Simulation summary

Formula  Space group  Functional  Result
rhombohedral Rb₃NpPu₃S₈  No. 166  r2SCAN+rVV10  energy above hull (E_hull) 0.0 meV/atom; cohesive energy (E_coh) 4.81 eV atom⁻¹; ρ 5.48 g/cc; heat of formation with spin-orbit effects included -1.911 eV atom⁻¹
CsNaCeF6  P-31c  r2SCAN meta-GGA  energy above hull (E_hull) 48 meV/atom; cohesive energy (E_coh) 4.78 eV atom⁻¹; ρ 3.40 g/cc